FrSeO2Cl [P21/m] | r2SCAN+rVV10 | magnitude of e²qQ/h at the Cl site: 27.7 MHz | highest nuclear quadrupole resonance frequency of chlorine: 13.9 MHz | electric field gradient V<sub>zz</sub> at O: 11.6 ×10²¹ V/m² | O-site field-gradient asymmetry parameter: 0.85 | magnitude of e²qQ/h at the O site: 7.16 MHz | highest nuclear quadrupole resonance frequency of oxygen: 1.94 MHz
NaBa<sub>4</sub>Ta<sub>3</sub>O<sub>12</sub> [Im-3m, no. 229], applied [110]–[001] shear of +4.5% | DFT-PBEsol (remark: doubtful: the result may have an error that comes from the set-up or the analysis) | electron effective mass m*: 0.76 m0
TaWInC [P-6m2, no. 187] | DFT-PBEsol | min. optical phonon freq. at Γ (imag. as negative): 51.90 cm-1 | basal-plane resistivity due to electron-phonon scattering at 300 K: 21.29 uOhm cm | 300 K lattice-scattering resistivity along c: 100.4 uOhm cm | EPC constant λ: 0.552 | mean free path l<sub>e</sub> of conduction electrons at 300 K: 4.611 nm
Ti<sub>6</sub>In<sub>2</sub>C [P4/mmm, no. 123] | DFT-r2SCAN | average volume per atom: 16.4 Å³/atom
InTi2F8 [Immm] | DFT-r2SCAN | average on-site plus induced spin moment μ<sub>s</sub> per Ti: 0.50 μB
ZnGeTe<sub>2</sub> [R3m, no. 160] | r2SCAN+rVV10 | theoretical density: 5.685 g/cm3 | mean nearest-neighbour distance: 2.687 Å | unit cell dimension a: 4.220 Å | unit cell dimension c: 22.34 Å | mean first-shell distance at the Te site: 2.717 Å
IrCu<sub>2</sub>Ni [I4/mmm, no. 139] | DFT-r2SCAN | ΔH<sub>f</sub>: 0.16 eV/atom
Ba<sub>2</sub>Cu<sub>3</sub>O<sub>6</sub> [P2/m, no. 10] | DFT-r2SCAN | C<sub>44</sub>: 23.3 GPa | C<sub>55</sub>: 7.8 GPa | C<sub>66</sub>: 8.3 GPa | C<sub>15</sub>: -2.6 GPa | C<sub>25</sub>: -1.7 GPa | C<sub>35</sub>: -0.9 GPa
LaPt<sub>2</sub>Si<sub>3</sub> [I4/mmm, no. 139] | DFT-r2SCAN | ε′(633 nm): 5.1 | imaginary part of the dielectric function at 633 nm: 13
Sc<sub>2</sub>S<sub>2</sub>Se [Immm, no. 71], uniaxial strain ε = +2% along [001] | M06 | calculated minimum direct energy gap: 3.282 eV
AlB<sub>2</sub>P<sub>2</sub>As [I-4m2, no. 119] | SCAN | average volume per atom: 15.0 Å³/atom
(1 0 0)-oriented Ti<sub>4</sub>MoIr<sub>3</sub> surface [I4/mmm, no. 139], d<sub>slab</sub> = 6.6 Å | DFT-r2SCAN | density of states within about 0.2 eV of the Fermi energy: 0.745 states/eV per atom
C<sub>6</sub>H<sub>6</sub>N<sub>2</sub>O<sub>2</sub>Te [P-1, no. 2], (001) in-plane biaxial strain of -1% | HSE06+D3(BJ) | electron effective mass m*: 2.23 m0
Pd<sub>3</sub>CuZn<sub>2</sub> [P4/mmm, no. 123] | DFT-PBEsol | ΔH<sub>f</sub>: -0.45 eV/atom
Ca<sub>2</sub>AlTaO<sub>6</sub> [Fm-3m, no. 225] | DFT-r2SCAN | ΔH<sub>f</sub>: -3.31 eV/atom
HfRuRhGa [F-43m, no. 216] | DFT-r2SCAN | C<sub>11</sub>: 357 GPa | C<sub>12</sub>: 146 GPa | C<sub>44</sub>: 109 GPa
tetragonal YSF, N on the S site (NS) | r2SCAN with HSE06 band edges | ε(2+/+) − E<sub>v</sub>: 0.75 eV | E<sub>c</sub> − ε(2+/+): 1.53 eV | ε(+/-) − E<sub>v</sub>: 0.89 eV | E<sub>c</sub> − ε(+/-): 1.39 eV
WCo<sub>3</sub> [P-6m2, no. 187] | DFT-PBEsol | theoretical density: 12.52 g/cm3 | mean nearest-neighbour distance: 2.482 Å | unit cell dimension a: 2.611 Å | unit cell dimension c: 8.102 Å | avg. NN distance at the W site (12 neighbors): 2.612 Å
Rh4Pt4Sb [I4/mmm] | DFT-r2SCAN | ε′(633 nm): -14 | imaginary part of the dielectric function at 633 nm: 27
La<sub>5</sub>Ge<sub>3</sub>N<sub>9</sub> [Aea2, no. 41] | r2SCAN with spin–orbit coupling | r²SCAN bandgap including SOC: 2.42 eV
Na<sub>2</sub>AsInTe<sub>4</sub> [P2/m, no. 10] | DFT-r2SCAN | avg. NN distance at the As site (6 neighbors): 2.933 Å
PbO2 [Pnma] | DFT-r2SCAN | C<sub>11</sub>: 142 GPa | C<sub>12</sub>: 103 GPa | C<sub>13</sub>: 73.6 GPa | C<sub>22</sub>: 200 GPa | C<sub>23</sub>: 51.7 GPa | C<sub>33</sub>: 209 GPa
B1 SrO, free holes | PBEsol on HSE06 bands with spin–orbit coupling (remark: The power factor isn't converged with the carriers' mesh of wavevectors) | carrier drift mobility (300 K): 8.1 cm²/Vs | 300 K thermoelectric weighted mobility (μ<sub>W</sub>): 45 cm²/Vs | diffusion coefficient D at 300 K: 0.21 cm²/s | momentum relaxation time at 300 K: 7.8 fs | acoustic-phonon resistivity share ρ<sub>ac</sub>/ρ to the nearest 5%: 10 | conductivity effective mass m*<sub>c</sub> at T = 300 K: 1.7 m0
Pd5Pt4Si4 [I4/m] | DFT-r2SCAN | calculated VBM–CBM gap: 0.00 eV
cubic LaSb (100) on cubic CaF<sub>2</sub> (111) | r2SCAN+rVV10 | shortest film–substrate distance: 2.48 Å | interfacial dipole: 0.85 eV
Ni5Al3 [Cmmm] | DFT-r2SCAN | C<sub>44</sub>: 106 GPa | C<sub>55</sub>: 117 GPa | C<sub>66</sub>: 144 GPa
SrIn<sub>3</sub>Ga [I4mm, no. 107] | DFT-r2SCAN | average volume per atom: 26.9 Å³/atom
Ag<sub>2</sub>HgSiO<sub>4</sub> [Fmm2, no. 42] | r2SCAN shifted to the HSE06 gap | calculated absorption onset relative to the band gap: 0.37 eV | E<sub>onset</sub> (direct absorption, α = 10/μm): 3.73 eV | direct contribution to the absorption coefficient at 589 nm: 3.5 per μm | ideal PCE at 0.5 μm absorber thickness (direct transitions only): 21.2 %
RbLiWS4 [P21/m] | r2SCAN+rVV10 | magnitude of e²qQ/h at the Li site: 0.083 MHz | highest nuclear quadrupole resonance frequency of lithium: 0.042 MHz | electric field gradient V<sub>zz</sub> at W: -3.23 ×10²¹ V/m² | W-site field-gradient asymmetry parameter: 0.01
LaNiPdAs<sub>2</sub> [F222, no. 22] | DFT-HSE06 | calculated VBM–CBM gap: 0.00 eV
BaSnF6 [Cmme] | DFT-HSE06 | calculated minimum direct energy gap: 6.95 eV | calculated band gap with SOC: 6.89 eV | calculated lowest direct energy gap with spin–orbit effects: 6.93 eV
Ba<sub>3</sub>Pd<sub>2</sub>Bi<sub>3</sub> [Cmcm, no. 63] | r2SCAN+rVV10 | interband part of Im ε(ω) at a photon energy of 3 eV: 11 | interband part of Im ε(ω) at a photon energy of 5 eV: 6.4